At the r²SCAN+rVV10 level, Al-Si-O glass (cation ratio Al:Si = 68:32) (remark: a learned potential made the glass) shows a ρ of 2.846 g cm⁻³, a Young's modulus of 117.810 GPa, a mean cation coordination number of 4.345, a bond length (mean) of 1.754 Å and a formation energy E_f of -3.091 eV/atom.

At the r²SCAN+rVV10 level, Ag2CoGe2Te5 [Cm] shows a mass density of 6.82 g cm⁻³, an energy above the lowest-energy combination of other phases of 26 meV per atom, a cohesive energy E_c of 3.28 eV/atom and a N(E_F) of 0.27 per eV per atom.

According to DFT (r2SCAN), non-crystalline cobalt-niobium-tungsten (69 at.% Co, 17 at.% Nb and 14 at.% W) (remark: a learned potential made the glass) has a ρ of 10.7 g cm⁻³.

According to DFT (r2SCAN), SrZr2O5 [Cmcm] has a mass density of 4.66 g cm⁻³, an energy above the lowest-energy combination of other phases of 116 meV per atom and a cohesive energy E_c of 6.96 eV/atom.

At the r²SCAN+rVV10 level, CdZnS2 [P-4m2] shows a mass density of 4.56 g cm⁻³, an energy above the lowest-energy combination of other phases of 18 meV per atom and a cohesive energy E_c of 3.15 eV/atom.

At the r²SCAN+rVV10 level, Si-Hf-Nb-Ga-O glass (cation ratio Si:Hf:Nb:Ga = 54:25:13:8) (remark: a learned potential made the glass) shows a ρ of 4.278 g cm⁻³, a Young's modulus of 76.781 GPa, a mean cation coordination number of 4.624, a bond length (mean) of 1.823 Å and a formation energy E_f of -3.031 eV/atom.

According to DFT (r2SCAN), non-crystalline iron-tungsten-boron (71 at.% Fe, 5 at.% W and 24 at.% B) (remark: a learned potential made the glass) has a ρ of 8.13 g cm⁻³.

According to r²SCAN+rVV10, amorphous Ga78Sn22 oxide (remark: a learned potential made the glass) has a ρ of 5.61 g cm⁻³.

According to DFT (r2SCAN), Sr3Tm2Si5 [P2_1/m] has a mass density of 4.92 g cm⁻³, an energy above the lowest-energy combination of other phases of 34 meV per atom and a N(E_F) of 0.41 per eV per atom.

According to hybrid DFT (HSE06), Sn2Ge2SeSTe2 [Pm] (superlattice, 1/1 stacking) has a mass density of 5.713 g cm⁻³, an average nearest-neighbour interatomic distance of 2.772 Å, a unit-cell edge length a of 7.207 Å, a lattice parameter b of 4.162 Å, a c of 7.646 Å and an angle between the a and c axes of the conventional cell of 108.4 °.